Calculated properties

Q: What does r2SCAN meta-GGA give for BaPaO₃ [Pm3̄m]?
A: The gap slope with pressure is -36.5 meV/GPa, the calculated gap slope with log volume is 4.55 eV, the calculated least direct gap slope with log volume is 4.55 eV, the log moment slope with log volume is 0.32 and the hydrostatic bulk modulus is 125 GPa.

Q: What does r²SCAN+U+rVV10 give for CrCl₃·6H₂O [C2/c]?
A: The gap slope with pressure is 16.9 meV/GPa, the calculated gap slope with log volume is -0.36 eV, the calculated least direct gap slope with log volume is -0.35 eV, the log moment slope with log volume is 0.02 and the hydrostatic bulk modulus is 21.5 GPa.

Task: estimate the r2SCAN meta-GGA result for Ca₂GeP₂ [Cmc2₁].
Answer: gap slope with pressure -5.8 meV/GPa, calculated gap slope with log volume 0.32 eV, calculated least direct gap slope with log volume 0.73 eV and hydrostatic bulk modulus 54.9 GPa

Task: estimate the r²SCAN+U result for Zn2FeTeO6 [P1].
Answer: gap slope with pressure 5.5 meV/GPa, calculated gap slope with log volume -0.90 eV, calculated least direct gap slope with log volume -0.90 eV, log moment slope with log volume 0.02 and hydrostatic bulk modulus 164 GPa

Task: estimate the r²SCAN+rVV10 result for C₁₄H₂₂O₈P₂S₂ [P1̄].
Answer: gap slope with pressure -90.1 meV/GPa, calculated gap slope with log volume 1.17 eV, calculated least direct gap slope with log volume 0.64 eV and hydrostatic bulk modulus 13.0 GPa

Q: What does r2SCAN meta-GGA give for AgBO₂ [I4̄2d]?
A: The gap slope with pressure is 9.9 meV/GPa, the calculated gap slope with log volume is -2.07 eV, the calculated least direct gap slope with log volume is -2.34 eV and the hydrostatic bulk modulus is 209 GPa.

Q: What does r²SCAN+rVV10 give for Cs₃SbO₄ [Pnma]?
A: The gap slope with pressure is 78.9 meV/GPa, the calculated gap slope with log volume is -2.48 eV, the calculated least direct gap slope with log volume is -2.48 eV and the hydrostatic bulk modulus is 31.4 GPa.

Q: What does r2SCAN meta-GGA give for Er(SeO₃)F [P2₁/c] (remark: 4f levels left out)?
A: The gap slope with pressure is -5.1 meV/GPa, the calculated gap slope with log volume is 0.36 eV, the calculated least direct gap slope with log volume is 0.54 eV and the hydrostatic bulk modulus is 71.0 GPa.